First-principles data

- Ta/InAlAs<sub>2</sub>(001) stack: r²SCAN with HSE06 band edges (remark: this method failed a lab check: a barrier's change between two contacts on one III–V crystal; this method failed a lab check: a barrier's change between two nitrides or other such compounds on Si or Ge) Schottky barrier to the conduction band 0.512 eV, Schottky barrier to the valence band 0.848 eV
- triclinic MnVO(PO<sub>4</sub>) [P-1, #2]: r²SCAN+U mean phonon frequency ⟨ω⟩ for Mn atoms 193 cm-1, mean phonon frequency ⟨ω⟩ for V atoms 291 cm-1, mean phonon frequency ⟨ω⟩ for P atoms 640 cm-1, mean phonon frequency ⟨ω⟩ for O atoms 504 cm-1
- tetragonal Mg<sub>5</sub>AgSn<sub>4</sub> [P4/mmm, #123]: DFT (r2SCAN) maximum ρλ over the transport axes 14.1 ×10⁻¹⁶ Ω m²
- rhombohedral TiV<sub>3</sub>(PO<sub>4</sub>)<sub>6</sub> [R3, #146]: r²SCAN+U ab-plane effective electron mass 6.1 m_0, electron effective mass along the c axis 8.8 m_0
- BaSr2MgSi2O8 [P-3m1], Li on Sr's site: hybrid DFT (HSE06) (remark: further charges may be stable) transition level ε(0/-1) measured from the VBM 0.65 eV, transition level ε(0/-1) measured down from the CBM 6.01 eV
- rhombohedral Sc<sub>2</sub>MgO [R-3m, #166], N<sub>i</sub> defect: DFT (r2SCAN) net cell magnetic moment change ΔM for one added N atom 0.00 Bohr magnetons
- cubic Sc<sub>2</sub>OsPb [Fm-3m, #225]: DFT (r2SCAN) V/N 20 Å³ per atom
- Ba2SrTe3 [P-3m1], holes: r²SCAN with spin–orbit coupling S at carrier concentration 1e+18 cm⁻³ and T = 300 K 475 μV/K, S at carrier concentration 1e+19 cm⁻³ and T = 300 K 281 μV/K, S at carrier concentration 1e+20 cm⁻³ and T = 300 K 114 μV/K, S at carrier concentration 1e+21 cm⁻³ and T = 300 K 27 μV/K